Computed values

* intermetallic Ba4PtGa3 (Pmm2): PBEsol + spin-orbit coupling Δ_SC 0.44 meV, relative width of the superconducting gap distribution 37 %, London penetration length 120 nm, coherence length ξ 71 nm, γ (with electron-phonon mass enhancement) 29 mJ/(K² mol of formula units), spin-summed density of states at the Fermi energy 0.85 per eV per atom
* omega-WB2: r2SCAN Δ_SC 0.035 meV, London penetration length 40 nm, coherence length ξ 3100 nm, γ (with electron-phonon mass enhancement) 2.2 mJ/(K² mol of formula units), spin-summed density of states at the Fermi energy 0.23 per eV per atom, Drude plasma energy 5.7 eV
* ScTe (P63/mmc): r2SCAN Δ_SC 0.021 meV, London penetration length 100 nm, coherence length ξ 2000 nm, γ (with electron-phonon mass enhancement) 4.4 mJ/(K² mol of formula units), spin-summed density of states at the Fermi energy 0.68 per eV per atom, Drude plasma energy 2.3 eV
* Ti7SiN8 (Fm-3m): r2SCAN Δ_SC 2.0 meV, relative width of the superconducting gap distribution 45 %, London penetration length 49 nm, coherence length ξ 27 nm, γ (with electron-phonon mass enhancement) 32 mJ/(K² mol of formula units), spin-summed density of states at the Fermi energy 0.48 per eV per atom
* intermetallic ScZrBi (P4/nmm): r2SCAN Δ_SC 0.078 meV, London penetration length 73 nm, coherence length ξ 620 nm, γ (with electron-phonon mass enhancement) 8.8 mJ/(K² mol of formula units), spin-summed density of states at the Fermi energy 0.86 per eV per atom, Drude plasma energy 3.3 eV
* CsCl-type YZn: r2SCAN Δ_SC 0.21 meV, relative width of the superconducting gap distribution 56 %, London penetration length 54 nm, coherence length ξ 290 nm, γ (with electron-phonon mass enhancement) 6.7 mJ/(K² mol of formula units), spin-summed density of states at the Fermi energy 0.92 per eV per atom
* intermetallic TaRu3 (Pm-3m): PBEsol + spin-orbit coupling Δ_SC 0.85 meV, relative width of the superconducting gap distribution 58 %, London penetration length 33 nm, coherence length ξ 81 nm, γ (with electron-phonon mass enhancement) 17 mJ/(K² mol of formula units), spin-summed density of states at the Fermi energy 1.02 per eV per atom
* NbPSe (Immm): r2SCAN Δ_SC 0.091 meV, relative width of the superconducting gap distribution 120 %, London penetration length 79 nm, coherence length ξ 680 nm, γ (with electron-phonon mass enhancement) 3.3 mJ/(K² mol of formula units), spin-summed density of states at the Fermi energy 0.33 per eV per atom
* LaRh2Sn2 (P4/nmm): r2SCAN Δ_SC 0.15 meV, relative width of the superconducting gap distribution 51 %, London penetration length 62 nm, coherence length ξ 400 nm, γ (with electron-phonon mass enhancement) 12 mJ/(K² mol of formula units), spin-summed density of states at the Fermi energy 0.64 per eV per atom
* dyscrasite (Ag3Sb) (Pmm2): PBEsol + spin-orbit coupling Δ_SC 0.17 meV, relative width of the superconducting gap distribution 64 %, London penetration length 40 nm, coherence length ξ 790 nm, γ (with electron-phonon mass enhancement) 4.4 mJ/(K² mol of formula units), spin-summed density of states at the Fermi energy 0.28 per eV per atom
* eta-AuSn4 (Ccce): r2SCAN Δ_SC 0.51 meV, relative width of the superconducting gap distribution 26 %, London penetration length 49 nm, coherence length ξ 180 nm, γ (with electron-phonon mass enhancement) 9.6 mJ/(K² mol of formula units), spin-summed density of states at the Fermi energy 0.44 per eV per atom
* intermetallic SrAg2InGa (Imm2): r2SCAN Δ_SC 0.026 meV, London penetration length 45 nm, coherence length ξ 4700 nm, γ (with electron-phonon mass enhancement) 6.2 mJ/(K² mol of formula units), spin-summed density of states at the Fermi energy 0.37 per eV per atom, Drude plasma energy 5.2 eV